First-principles data

With DFT-r2SCAN, we obtain for the (001) surface plane of Pb3O(OH)2I2 (C2/m, monoclinic) (I-terminated, with Pb beneath) a shift of the outer I atoms toward the vacuum, relative to the slab midplane of -0.18 Å. Calculations on β-acetonitrile (C2H3N) (Cmc2_1, orthorhombic) (P = 1 GPa) with HSE06+D3 yield a calculated band gap of 7.95 eV. Calculations on 2H-TaS2 (P63/mmc) (-1.5% biaxial strain in the (0001) plane) with r²SCAN+D3(BJ) yield a strain perpendicular to the (0001) plane of 0.346 %. With DFT-r2SCAN, we obtain for Sm3OSF5 (Pm, monoclinic) (remark: 4f levels left out) an E above hull of 0.0 meV atom⁻¹ and a density of 6.62 g/cc. Calculations on TaWV2P4 (Fmm2, orthorhombic) with PBEsol+DMFT yield a calculated band gap of 0.00 eV. Calculations on electrons in Ba3Sc2TeO9 (P63mc) with r²SCAN + SOC yield a S (300 K, doping 1e+18 cm⁻³) of -480 uV/K, a S (300 K, doping 1e+19 cm⁻³) of -285 uV/K and a S (300 K, doping 1e+20 cm⁻³) of -112 uV/K. With DFT-r2SCAN, we obtain for SrPt3P (Cmcm, orthorhombic) an EFG tensor eigenvalue Vzz for Sr of 1.86 ×10²¹ V/m², a ηQ(Sr) of 0.72, a modulus of the strontium nuclear quadrupole coupling e²Qq/h of 13.7 MHz, a frequency of the uppermost Sr NQR line of 2.19 MHz, an EFG tensor eigenvalue Vzz for P of -2.86 ×10²¹ V/m² and a ηQ(P) of 0.80. Calculations on Mn2Co21B6 (Fm-3m, cubic) with DFT-r2SCAN yield an αV/3 at 100 K of 6.4 ×10⁻⁶ K⁻¹, an αV/3 at 200 K of 10.7 ×10⁻⁶ K⁻¹, an αV/3 at 300 K of 12.3 ×10⁻⁶ K⁻¹, an αV/3 at 400 K of 13.1 ×10⁻⁶ K⁻¹, an αV/3 at 500 K of 13.4 ×10⁻⁶ K⁻¹ and an αV/3 at 700 K of 13.8 ×10⁻⁶ K⁻¹. Calculations on a Eu_Zn center in ZnGa2S4 (P-42m, tetragonal) with r²SCAN with HSE06 band edges yield a (+/0) charge transition level above the VBM of 1.06 eV and a (+/0) charge transition level below the CBM of 2.12 eV. With DFT-HSE06, we obtain for In substituting for Si in Zr6FeSi2 (P31m) (1 in 6) (remark: doubtful: the cells may differ in a second way, such as a distortion that only some of them made, so their differences needn't come from the stated change) a density of states within about 0.4 eV of the Fermi energy of 0.657 states/eV per atom. Calculations on Cr2SnGeO8 (C2/m, monoclinic) with r²SCAN+U shifted to the HSE06 gap yield a calculated absorption threshold measured from the band-gap energy of 0.01 eV, a photon energy at which the direct absorption coefficient reaches 10 μm⁻¹ of 1.78 eV and a maximum theoretical PV efficiency for a 0.5-micrometer-thick absorber (direct absorption only) of 27.8 %. Calculations on NdTbBr5 (P21/m) with r²SCAN+rVV10 (remark: 4f levels left out) yield an E above hull of 0.0 meV atom⁻¹, a density of 5.62 g/cc and a non-4f contribution to the total magnetic moment of 0.00 μB per formula unit.